First-principles data

Task: estimate the r²SCAN+rVV10 result for a-Te-As-Ge (38 at.% As and 22 at.% Ge, balance Te) (remark: a learned potential made the glass).
Answer: harmonic heat capacity (100 K) 0.192 J/(g K), harmonic heat capacity (150 K) 0.224 J/(g K), harmonic heat capacity (200 K) 0.239 J/(g K), harmonic heat capacity (250 K) 0.246 J/(g K), harmonic heat capacity (300 K) 0.251 J/(g K) and harmonic heat capacity (400 K) 0.255 J/(g K)

Task: estimate the r²SCAN+rVV10 result for amorphous Hf48Zr31Al21 oxynitride with 7% N (remark: a learned potential made the glass).
Answer: harmonic heat capacity (100 K) 0.135 J/(g K), harmonic heat capacity (150 K) 0.209 J/(g K), harmonic heat capacity (200 K) 0.270 J/(g K), harmonic heat capacity (250 K) 0.316 J/(g K), harmonic heat capacity (300 K) 0.350 J/(g K) and harmonic heat capacity (400 K) 0.394 J/(g K)

Task: estimate the r²SCAN+rVV10 result for a-Te-As-Ge (21 at.% As and 15 at.% Ge, balance Te) (remark: a learned potential made the glass).
Answer: harmonic heat capacity (100 K) 0.181 J/(g K), harmonic heat capacity (150 K) 0.204 J/(g K), harmonic heat capacity (200 K) 0.215 J/(g K), harmonic heat capacity (250 K) 0.220 J/(g K), harmonic heat capacity (300 K) 0.223 J/(g K) and harmonic heat capacity (400 K) 0.226 J/(g K)

Q: What does r²SCAN+rVV10 give for a-As-S-Ge (32 at.% S and 19 at.% Ge, balance As) (remark: a learned potential made the glass)?
A: The harmonic heat capacity (500 K) is 0.398 J/(g K) and the harmonic heat capacity (600 K) is 0.401 J/(g K).

Q: What does r2SCAN give for amorphous Fe78B12Zr10 (remark: a learned potential made the glass)?
A: The harmonic heat capacity (100 K) is 0.233 J/(g K), the harmonic heat capacity (150 K) is 0.319 J/(g K), the harmonic heat capacity (200 K) is 0.366 J/(g K), the harmonic heat capacity (250 K) is 0.395 J/(g K), the harmonic heat capacity (300 K) is 0.412 J/(g K) and the harmonic heat capacity (400 K) is 0.432 J/(g K).

Task: estimate the r²SCAN+rVV10 result for amorphous Ge49S51 (remark: a learned potential made the glass).
Answer: harmonic heat capacity (100 K) 0.272 J/(g K), harmonic heat capacity (150 K) 0.351 J/(g K), harmonic heat capacity (200 K) 0.396 J/(g K), harmonic heat capacity (250 K) 0.422 J/(g K), harmonic heat capacity (300 K) 0.438 J/(g K) and harmonic heat capacity (400 K) 0.455 J/(g K)

Q: What does r²SCAN+rVV10 give for a-Si0.538C0.253N0.209:H (9 at.% H, density 2.643 g/cm³) (remark: a learned potential made the glass)?
A: The harmonic heat capacity (500 K) is 1.01 J/(g K) and the harmonic heat capacity (600 K) is 1.08 J/(g K).

Task: estimate the r²SCAN+rVV10 result for a-AlSiON (33.6 at.% Al, 10 at.% Si, 28.2 at.% O and 28.2 at.% N) (remark: a learned potential made the glass).
Answer: harmonic heat capacity (500 K) 0.997 J/(g K) and harmonic heat capacity (600 K) 1.06 J/(g K)

Q: What does r²SCAN+rVV10 give for amorphous hafnium strontium oxide (Hf0.57Sr0.43O1.57) (remark: a learned potential made the glass)?
A: The harmonic heat capacity (100 K) is 0.148 J/(g K), the harmonic heat capacity (150 K) is 0.210 J/(g K), the harmonic heat capacity (200 K) is 0.256 J/(g K), the harmonic heat capacity (250 K) is 0.288 J/(g K), the harmonic heat capacity (300 K) is 0.311 J/(g K) and the harmonic heat capacity (400 K) is 0.340 J/(g K).

Q: What does r2SCAN give for Ni-Al-Nb-Ta amorphous alloy (25 at.% Al, 9 at.% Nb and 5 at.% Ta, balance Ni) (remark: a learned potential made the glass; some cells are partly ordered)?
A: The harmonic heat capacity (500 K) is 0.401 J/(g K) and the harmonic heat capacity (600 K) is 0.406 J/(g K).

Task: estimate the r²SCAN+rVV10 result for a-HfAlON (23 at.% Hf, 16.6 at.% Al, 39.2 at.% O and 21.1 at.% N) (remark: a learned potential made the glass).
Answer: harmonic heat capacity (500 K) 0.396 J/(g K) and harmonic heat capacity (600 K) 0.413 J/(g K)

Task: estimate the r2SCAN result for a-Mo-B-Ti-W (40 at.% B, 10 at.% Ti and 6 at.% W, balance Mo) (remark: a learned potential made the glass).
Answer: harmonic heat capacity (100 K) 0.148 J/(g K), harmonic heat capacity (150 K) 0.213 J/(g K), harmonic heat capacity (200 K) 0.260 J/(g K), harmonic heat capacity (250 K) 0.293 J/(g K), harmonic heat capacity (300 K) 0.317 J/(g K) and harmonic heat capacity (400 K) 0.347 J/(g K)

Task: estimate the r²SCAN+rVV10 result for a-Ge-Pb-O (cation ratio Ge:Pb = 78:22) (remark: a learned potential made the glass).
Answer: harmonic heat capacity (500 K) 0.461 J/(g K) and harmonic heat capacity (600 K) 0.479 J/(g K)

Task: estimate the r²SCAN+rVV10 result for amorphous silicon yttrium aluminum oxide (Si0.52Y0.37Al0.11O1.76) (remark: a learned potential made the glass).
Answer: harmonic heat capacity (100 K) 0.225 J/(g K), harmonic heat capacity (150 K) 0.346 J/(g K), harmonic heat capacity (200 K) 0.442 J/(g K), harmonic heat capacity (250 K) 0.519 J/(g K), harmonic heat capacity (300 K) 0.580 J/(g K) and harmonic heat capacity (400 K) 0.669 J/(g K)

Q: What does r²SCAN+rVV10 give for amorphous yttrium silicon titanium hafnium oxide (Y0.54Si0.27Ti0.12Hf0.07O1.73) (remark: a learned potential made the glass)?
A: The harmonic heat capacity (100 K) is 0.197 J/(g K), the harmonic heat capacity (150 K) is 0.301 J/(g K), the harmonic heat capacity (200 K) is 0.381 J/(g K), the harmonic heat capacity (250 K) is 0.441 J/(g K), the harmonic heat capacity (300 K) is 0.487 J/(g K) and the harmonic heat capacity (400 K) is 0.548 J/(g K).